{"compound": "amorphous Ge3Se2S5", "method": "r²SCAN+rVV10", "remark": "a learned potential made the glass", "vibrational entropy at 300 K [k_B per atom]": 3.97, "zero-point energy [meV/atom]": 39.1}
{"compound": "amorphous Al30.4Si11.8O34.6N23.1", "method": "r²SCAN+rVV10", "remark": "a learned potential made the glass", "vibrational entropy at 300 K [k_B per atom]": 1.46, "zero-point energy [meV/atom]": 97.4}
{"compound": "amorphous Nb66Ti21Ta13 oxide", "method": "r²SCAN+rVV10", "remark": "a learned potential made the glass", "vibrational entropy at 300 K [k_B per atom]": 2.32, "zero-point energy [meV/atom]": 72.0}
{"compound": "amorphous In33Sn5.8O61.2", "method": "r²SCAN+rVV10", "remark": "a learned potential made the glass", "vibrational entropy at 300 K [k_B per atom]": 2.66, "zero-point energy [meV/atom]": 61.2}